Compound; Space group; Functional; Result
orthorhombic CaCl2; Pnnm; r²SCAN+rVV10; unit-cell volume (Z = 2) 164.1 Å³
Sc4NiZn; F-43m; r2SCAN; unit cell volume (96 atoms) 1888 Å³
RuVN2; P-6m2; r2SCAN; "unit-cell volume 36.69 Å³; number of atoms in the cell 4; volume per atom 9.174 Å³"
WAl2; Cmmm; RPBE; "unit cell volume 185.1 Å³; number of formula units Z 4"